First-principles data

[r2SCAN meta-GGA] Mn2FePb in No. 123 (remark: doubtful): unit cell volume = 67.36 Å³, number of formula units Z = 1, volume per atom = 16.84 Å³
[r2SCAN meta-GGA] TaTeSe3 in No. 40: unit cell volume = 496.0 Å³, number of atoms in the cell = 20, volume per atom = 24.80 Å³
[DFT (PBE)] orthorhombic MnNiGe in No. 62: unit cell volume = 156.8 Å³, number of formula units Z = 4, volume per atom = 13.06 Å³
[r2SCAN meta-GGA] CrRh4CuAl2 in No. 123: unit cell volume = 105.4 Å³, number of formula units Z = 1, volume per atom = 13.17 Å³
[SevenNet-l3i5 (machine-learned potential)] Ba3MoO6 in No. 12: unit cell volume (Z = 2) = 353.8 Å³
[PET-OMat-S (machine-learned potential)] FeCo2 in No. 164: unit cell volume = 33.49 Å³, number of formula units Z = 1, volume per atom = 11.16 Å³
[r2SCAN meta-GGA] La2Ni2In in P4/mbm: unit cell volume = 225.4 Å³, number of formula units Z = 2, volume per atom = 22.54 Å³
[r2SCAN meta-GGA] Ga2Al4AsSb5 in No. 25: unit cell volume = 338.4 Å³, number of atoms in the cell = 12